Computed values

cubic SnP by PET-OMAD-S (machine-learned potential) => K0 78 GPa
tetragonal Mn2RhSn (I-4m2) by r²SCAN => K0 125 GPa
orthorhombic Co2AuZn3 (Cmmm) by r²SCAN => K0 144 GPa
monoclinic YMgRh2IrZn (Cm) by r²SCAN => K0 153 GPa
trigonal SrTiV2O8 (P-3m1) by PBEsol => K0 81 GPa
CaIr2Al10 (Cmcm) by r²SCAN => K0 122 GPa
tetragonal La2ScPt3Si4 (P-4m2) by r²SCAN => K0 130 GPa
orthorhombic BaAgSn (Imm2) by PBEsol => K0 44 GPa
tetragonal TiPdZn6 (P4/mmm) by r²SCAN => K0 121 GPa
In4Se3S2 (C2/m) by r²SCAN+rVV10 => K0 49 GPa
scheelite-type ZrSiO4 by r²SCAN => K0 246 GPa; vs lab value: ZrSiO4 (zircon, I41/amd): bulk modulus = 227 GPa (single crystal, linear P-V fit, static compression XRD)
orthorhombic W3CrB3 (Cmcm) by r²SCAN => K0 349 GPa
Y4CoGa (C2/c) by r²SCAN => K0 48 GPa
tetragonal ScPd2Au (P4/mmm) by PBEsol => K0 169 GPa
Cu3TiTe4 (P-43m) by PBEsol => K0 34 GPa
trigonal Hf3TaBi2P2 (P3m1) by PET-OMAD-S (machine-learned potential) => K0 124 GPa
orthorhombic Mn3C (Pnma) by r²SCAN => K0 115 GPa
orthorhombic CdHg3Se2Te2 (Cmm2) by GAM => K0 30 GPa
orthorhombic InHf2O4N (Cmcm) by r²SCAN => K0 181 GPa
hexagonal Gd3CdAlS7 (P63) by r²SCAN => K0 59 GPa
cubic Ba4YSn3O12 (Im-3m) by r²SCAN => K0 144 GPa
cubic Cu4Al (P213) by r²SCAN => K0 146 GPa
rhombohedral TaNb2W4Cu (R-3m) by r²SCAN => K0 241 GPa
hexagonal SrLa2Ga6 (P6/mmm) by r²SCAN => K0 64 GPa